Computed values

Compound  Space group  Theory  Remark  Result
intermetallic Ca<sub>2</sub>Rh<sub>3</sub>In  R-3m  PET-OMat-S (machine-learned potential)  -  elastic constant C44 33.53 GPa; Poisson's ratio (Hill average) 0.324; longitudinal speed of sound in a polycrystal 4.591 km/s; transverse speed of sound in a polycrystal 2.345 km/s; elastic Debye temperature 289.9 K
Nb8Mn5Fe3  Pm-3m  DFT-PBEsol  -  elastic constant C44 63.17 GPa; highest zone-centre vibration of the computed cell 279.6 cm⁻¹; largest spin moment on one atom 1.008 μB; energy of mixing from NbMn and NbFe in the Pm-3m structure 9.552 meV/atom; Poisson's ratio (Hill average) 0.346; longitudinal speed of sound in a polycrystal 6.152 km/s
intermetallic AgAuPdSn  P3m1  SevenNet-0 (machine-learned potential)  -  elastic constant C44 7.10 GPa; Poisson's ratio (Hill average) 0.459; longitudinal speed of sound in a polycrystal 3.091 km/s; transverse speed of sound in a polycrystal 0.853 km/s; elastic Debye temperature 108.4 K
intermetallic CsMg<sub>2</sub>Cd<sub>2</sub>Bi<sub>3</sub>  P4mm  DFT-PBEsol  -  elastic constant C44 3.20 GPa; Poisson's ratio (Hill average) 0.361; longitudinal speed of sound in a polycrystal 2.228 km/s; transverse speed of sound in a polycrystal 1.039 km/s; elastic Debye temperature 109.0 K
strontium cadmium silicide SrCdSi  P6<sub>3</sub>/mmc  hybrid DFT (HSE06)  -  elastic constant C44 32.19 GPa; Poisson's ratio (Hill average) 0.191; longitudinal speed of sound in a polycrystal 4.433 km/s; transverse speed of sound in a polycrystal 2.739 km/s; elastic Debye temperature 301.0 K
silver copper aluminum selenide AgCuAl<sub>2</sub>Se<sub>4</sub>  I-42m  PET-OMat-S+D3(BJ) (machine-learned potential)  -  elastic constant C44 26.18 GPa; Poisson's ratio (Hill average) 0.361; longitudinal speed of sound in a polycrystal 4.362 km/s; transverse speed of sound in a polycrystal 2.034 km/s; elastic Debye temperature 240.9 K
potassium gadolinium telluride KGdTe<sub>2</sub>  R-3m  DFT (r2SCAN)  -  elastic constant C44 19.84 GPa; largest spin moment on one atom 7.030 μB; Poisson's ratio (Hill average) 0.239; longitudinal speed of sound in a polycrystal 3.238 km/s; transverse speed of sound in a polycrystal 1.896 km/s; elastic Debye temperature 189.0 K
RhBO<sub>3</sub>  R-3c  PET-OMat-S (machine-learned potential)  -  elastic constant C44 114.9 GPa; Poisson's ratio (Hill average) 0.272; longitudinal speed of sound in a polycrystal 7.736 km/s; transverse speed of sound in a polycrystal 4.332 km/s; elastic Debye temperature 684.7 K
gold aluminum iodide AuAlI<sub>4</sub>  I-4  PET-OMAD-S+D3(BJ) (machine-learned potential)  -  elastic constant C44 14.63 GPa; Poisson's ratio (Hill average) 0.271; longitudinal speed of sound in a polycrystal 2.243 km/s; transverse speed of sound in a polycrystal 1.257 km/s; elastic Debye temperature 129.2 K
Ba2YAgO4  P4/mmm  vdW-DF3-opt1  -  elastic constant C44 -51.64 GPa
Nb3Ru4Al  I4/mmm  SevenNet-0 (machine-learned potential)  -  elastic constant C44 29.38 GPa; Poisson's ratio (Hill average) 0.432; longitudinal speed of sound in a polycrystal 5.114 km/s; transverse speed of sound in a polycrystal 1.770 km/s; elastic Debye temperature 240.1 K
intermetallic BaAu<sub>2</sub>Al<sub>3</sub>  P6/mmm  PET-OMAD-S (machine-learned potential)  -  elastic constant C44 38.49 GPa; Poisson's ratio (Hill average) 0.295; longitudinal speed of sound in a polycrystal 3.872 km/s; transverse speed of sound in a polycrystal 2.089 km/s; elastic Debye temperature 253.2 K
Ag8Sn  I4/mmm  PET-OMAD-S (machine-learned potential)  -  elastic constant C44 41.02 GPa; Poisson's ratio (Hill average) 0.361; longitudinal speed of sound in a polycrystal 3.756 km/s; transverse speed of sound in a polycrystal 1.751 km/s; elastic Debye temperature 227.1 K
Cd<sub>4</sub>ZnSTe<sub>4</sub>  R3m  PET-OMAD-S (machine-learned potential)  -  elastic constant C44 13.63 GPa; Poisson's ratio (Hill average) 0.340; longitudinal speed of sound in a polycrystal 3.377 km/s; transverse speed of sound in a polycrystal 1.662 km/s; elastic Debye temperature 177.0 K
cesium strontium indium iodide CsSrInI<sub>6</sub>  P312  PET-MAD-S 1.6 (machine-learned potential)  -  elastic constant C44 4.19 GPa; Poisson's ratio (Hill average) 0.371; longitudinal speed of sound in a polycrystal 1.764 km/s; transverse speed of sound in a polycrystal 0.799 km/s; elastic Debye temperature 71.35 K
titanium palladium antimonide TiPd<sub>5</sub>Sb  P4/mmm  PET-OMat-S (machine-learned potential)  -  elastic constant C44 69.75 GPa; Poisson's ratio (Hill average) 0.330; longitudinal speed of sound in a polycrystal 4.652 km/s; transverse speed of sound in a polycrystal 2.343 km/s; elastic Debye temperature 304.0 K
intermetallic CaIn<sub>2</sub>Bi<sub>2</sub>  P6<sub>3</sub>/mmc  hybrid DFT (HSE06)  -  elastic constant C44 19.01 GPa; Poisson's ratio (Hill average) 0.264; longitudinal speed of sound in a polycrystal 3.071 km/s; transverse speed of sound in a polycrystal 1.740 km/s; elastic Debye temperature 177.1 K
InGa2AlSb4  P-42m  PET-MAD-S 1.6 (machine-learned potential)  -  elastic constant C44 32.11 GPa; Poisson's ratio (Hill average) 0.275; Vickers hardness (empirical estimate) 3.726 GPa; longitudinal speed of sound in a polycrystal 3.901 km/s; transverse speed of sound in a polycrystal 2.175 km/s; elastic Debye temperature 230.6 K
intermetallic CrCoPd<sub>2</sub>  P4/mmm  hybrid DFT (HSE06)  doubtful: it relaxed to a cell whose proportions differ from the given one's by over 8%  elastic constant C44 50.73 GPa; largest spin moment on one atom 3.843 μB
TiIrBi  F-43m  DFT (LDA)  -  elastic constant C44 48.17 GPa; Poisson's ratio (Hill average) 0.360; longitudinal speed of sound in a polycrystal 4.254 km/s; transverse speed of sound in a polycrystal 1.990 km/s; elastic Debye temperature 246.5 K
NdFeSi3  I4mm  SevenNet-0 (machine-learned potential)  -  elastic constant C44 33.38 GPa; Poisson's ratio (Hill average) 0.345; longitudinal speed of sound in a polycrystal 5.321 km/s; transverse speed of sound in a polycrystal 2.590 km/s; elastic Debye temperature 339.6 K
Rh5Ni  P4/mmm  MACE-MPA-0 (machine-learned potential)  -  elastic constant C44 163.8 GPa; Poisson's ratio (Hill average) 0.291; longitudinal speed of sound in a polycrystal 6.186 km/s; transverse speed of sound in a polycrystal 3.358 km/s; elastic Debye temperature 466.0 K
tantalum niobium carbide Ta<sub>5</sub>NbC<sub>3</sub>  P3m1  MACE-MPA-0 (machine-learned potential)  -  elastic constant C44 96.65 GPa; Poisson's ratio (Hill average) 0.313; longitudinal speed of sound in a polycrystal 5.712 km/s; transverse speed of sound in a polycrystal 2.978 km/s; elastic Debye temperature 413.1 K
intermetallic Ti<sub>2</sub>VBi  P4/mmm  PET-OMat-S (machine-learned potential)  -  elastic constant C44 33.74 GPa; Poisson's ratio (Hill average) 0.335; longitudinal speed of sound in a polycrystal 4.426 km/s; transverse speed of sound in a polycrystal 2.207 km/s; elastic Debye temperature 280.9 K
Ta4AuHgC2  P-6m2  PET-OMAD-S (machine-learned potential)  -  elastic constant C44 93.53 GPa; Poisson's ratio (Hill average) 0.299; longitudinal speed of sound in a polycrystal 4.449 km/s; transverse speed of sound in a polycrystal 2.383 km/s; elastic Debye temperature 323.2 K
scandium indium oxide Sc<sub>4</sub>In<sub>2</sub>O  I4/mmm  MACE-MPA-0 (machine-learned potential)  -  elastic constant C44 7.08 GPa; Poisson's ratio (Hill average) 0.343; longitudinal speed of sound in a polycrystal 4.399 km/s; transverse speed of sound in a polycrystal 2.153 km/s; elastic Debye temperature 263.3 K
Zn<sub>2</sub>Mg<sub>2</sub>SeTe<sub>3</sub>  R3m  PET-OMat-S (machine-learned potential)  -  elastic constant C44 13.39 GPa; Poisson's ratio (Hill average) 0.315; longitudinal speed of sound in a polycrystal 3.765 km/s; transverse speed of sound in a polycrystal 1.956 km/s; elastic Debye temperature 209.4 K
intermetallic Zr<sub>8</sub>Fe<sub>2</sub>InGa<sub>5</sub>  I4/mmm  PET-OMat-S (machine-learned potential)  doubtful: it relaxed to a cell whose proportions differ from the given one's by over 8%  elastic constant C44 37.04 GPa; Poisson's ratio (Hill average) 0.362; longitudinal speed of sound in a polycrystal 4.460 km/s; transverse speed of sound in a polycrystal 2.073 km/s; elastic Debye temperature 261.3 K
lead cadmium tin sulfide PbCdSnS<sub>3</sub>  P3m1  PET-OMat-S (machine-learned potential)  -  elastic constant C44 24.31 GPa; Poisson's ratio (Hill average) 0.341; longitudinal speed of sound in a polycrystal 3.717 km/s; transverse speed of sound in a polycrystal 1.825 km/s; elastic Debye temperature 210.8 K
AgSbSeS  R3m  PET-OMAD-S (machine-learned potential)  -  elastic constant C44 23.79 GPa; Poisson's ratio (Hill average) 0.362; longitudinal speed of sound in a polycrystal 3.841 km/s; transverse speed of sound in a polycrystal 1.787 km/s; elastic Debye temperature 215.6 K
MnCN<sub>2</sub>  P6<sub>3</sub>/mmc  DFT-PBEsol  not the ground state  elastic constant C44 14.23 GPa; largest spin moment on one atom 4.218 μB; Poisson's ratio (Hill average) 0.334
intermetallic Rh<sub>2</sub>NiAl<sub>3</sub>  P4/mmm  SevenNet-0 (machine-learned potential)  -  elastic constant C44 55.15 GPa; Poisson's ratio (Hill average) 0.403; longitudinal speed of sound in a polycrystal 5.559 km/s; transverse speed of sound in a polycrystal 2.241 km/s; elastic Debye temperature 320.5 K